DFT results

vdW-DF predicts that Ba2 S1 Se1 Te2 (space group P1) (-2.4% isotropic strain within the (001) plane) has a mean in-plane stress, positive in tension of -1.350 GPa.
rev-vdW-DF2 gives TlGaSeTe (space group P-6m2) (-4.5% biaxial strain in the (0001) plane) a mean in-plane stress, positive in tension of -0.153 GPa.
LDA predicts that Ga3 In5 Te8 (space group Pm) (+0.5% isotropic strain within the (001) plane) has a mean in-plane stress, positive in tension of 0.472 GPa.